DFT results

Calculations on BaMgSn (No. 62) with r²SCAN shifted to the HSE06 gap yield a refractive index at long wavelengths of 5.00, an electronic permittivity of 25.0, a refractive index at 589 nm of 4.09, a birefringence at long wavelengths of 1.216, a birefringence at 589 nm of 0.785 and an onset of direct absorption at 1 per μm of 0.29 eV. With r2SCAN meta-GGA, we obtain for CHf6Zr2 (No. 11) a formation energy of -0.24 eV per atom. Calculations on Sn3O4 (P42/mbc) with r2SCAN meta-GGA yield a strongest Raman line of 169 cm-1, a strongest Raman line percent of area of 31, a strongest Raman line efficiency of 630 ×10⁻⁹ per cm per sr, a total Raman efficiency of 2000 ×10⁻⁹ per cm per sr and a mean electronic permittivity of 5.15. Calculations on As2Rh (No. 14) with HSE06 hybrid DFT yield a calculated least direct gap of 0.76 eV, a density of 8.17 g/cm³ and an energy above competing phases of -61 meV/atom. In the lab, it shows an optical gap of 1.15 eV (300 K, direct) and a density of 8.09 g/cm³ (CoSb2 type, pycnometry). Calculations on a neutral Cl vacancy in CsClF2 (R-3m) (32-atom cell, from the pure elements) with HSE06 hybrid DFT (remark: doubtful: it includes the strain energy of another functional's geometry) yield a formation energy of 2.67 eV. With r²SCAN+rVV10, we obtain for I4/mmm TiH2(101) on I41/a BaAu2O4(100) a shortest distance across of 1.95 Å and an interface dipole of -0.81 eV. Calculations on ReS3Se3Ti2 (No. 8) with rev-vdW-DF2 yield a density of states within about 0.2 eV of the Fermi level of 0.298 states/eV per atom. Calculations on BaCr2FeO8 (No. 2) with r²SCAN+U yield a Neel temperature of 7.6 K, a mean field temperature of 26 K, a Curie Weiss temperature of 19 K, a magnon bandwidth of 6.2 meV and a fastest magnon speed of 0.95 km/s. Calculations on Tm2Te5 (Cmcm) with r²SCAN+rVV10 yield an elastic constant (C11) of 105 GPa, an elastic constant (C12) of 15.4 GPa, an elastic constant (C13) of 73.8 GPa, an elastic constant (C22) of 77.8 GPa, an elastic constant (C23) of 16.0 GPa and an elastic constant (C33) of 105 GPa. With r2SCAN meta-GGA, we obtain for Ir3U2V (No. 194) a formation energy of -0.70 eV per atom. Calculations on Ag2As2AuK3 (No. 11) with DFT (PBEsol) yield a hole mass (harmonic mean over directions) of 0.408 m_e and an energy relative to the C2/m order of 3.768 meV/atom. Calculations on BaFeO6RuSr (No. 166) ((2,2) superlattice) with HSE06 hybrid DFT yield a magnetic moment of 0.80 μB per atom. Calculations on KTaO3/KTa0.75Nb0.25O3 on SrTiO3(001) with a dielectric-dependent hybrid + spin-orbit coupling yield a hole barrier from the first layer into the second of -0.0559 eV, a calculated first layer's gap of 3.85 eV and a calculated second layer's gap of 3.55 eV. With r2SCAN meta-GGA, we obtain for Ta6W5Cr (Immm) a states at Fermi level with spin-orbit coupling of 0.59 per eV per atom and a cohesive energy with spin-orbit coupling of 7.27 eV/atom. With r2SCAN meta-GGA, we obtain for Mg6NiPt5 (Cmmm) a unscreened plasma energy of free electrons of 6.67 eV, a least unscreened plasma energy over polarisations of 6.17 eV, a lowest plasmon of 16.06 eV, a plasmonic quality −ε1/ε2 at 633 nm of 0.57, a sunlight absorbed by an opaque piece of 31 % and a daylight through a 10 nm film of 26 %. Calculations on ZnCoFe4O8 (R3m) with r²SCAN+U yield a hole mass (in the ab plane) of 1.8 m_e and a hole mass (along c) of 1.9 m_e. Calculations on C2FeSc (No. 38) (+1.6% (001) biaxial strain, out-of-plane dimension fixed) with MACE-MPA-0 (machine-learned potential) yield an energy relative to the unstrained cell of 6.562 meV/atom and a mean in-plane stress, positive in tension of 5.981 GPa. Calculations on Al2Cu4ScTi (No. 123) with r2SCAN meta-GGA yield a resistivity times mean free path along worst axis of 17.6 ×10⁻¹⁶ Ω m². With DFT (PBEsol), we obtain for MgO6WZn2 (No. 146) a lowest optical phonon at the zone centre (negative if imaginary) of 65.40 cm⁻¹. Calculations on BaCaCd2Zn2 (No. 164) with HSE06 hybrid DFT yield a lowest optical phonon at the zone centre (negative if imaginary) of 56.16 cm⁻¹. Calculations on Al2LaRh2 (No. 139) with r2SCAN meta-GGA yield an absorption of a small sphere in water (400 to 700 nm) of 19 μm²/μm³ and an absorption of a small sphere in water (700 to 1350 nm) of 5.5 μm²/μm³. Calculations on UGeTe (I4/mmm) with HSE06 hybrid DFT yield a largest spin moment on one atom of 2.049 μB. As measured, it has an ordered moment of 1.5 μB (UGeTe type, for U). Calculations on Ge2In3PtSr3 (No. 189) with r2SCAN meta-GGA yield a nearest neighbours (Pt–In) of 2.92 Å, a nearest neighbours (In–Ge) of 2.95 Å and a nearest neighbours (Sr–Pt) of 3.15 Å. With r2SCAN meta-GGA, we obtain for ScPtAuIn (F-43m) a colour CIELAB (L*) of 76, a colour CIELAB (a*) of 12, a colour CIELAB (b*) of 17 and a colour CIELAB (C*) of 20.